First-principles data

Compound & Space group & System & Functional & Remark & Heat of solution from its element [eV] \\
\hline
D019 WCo3 & P63/mmc & dilute Ge solute & DFT-r2SCAN & it replaces Co; with a chemical potential of 0.0 eV for the replaced atom & 0.15 \\
FeSi2 & P4/mmm & dilute Ga solute & DFT-r2SCAN & it replaces Si; with a chemical potential of -0.09 eV for the replaced atom & 0.03 \\
MnCo2Ga8 & Cmmm & dilute In solute & DFT-r2SCAN & it replaces Ga; with a chemical potential of -0.08 eV for the replaced atom & 0.16 \\
D03 AlCu3 & - & barium dissolved at low concentration & DFT-r2SCAN & it replaces Al; with a chemical potential of -0.61 eV for the replaced atom & 4.46 \\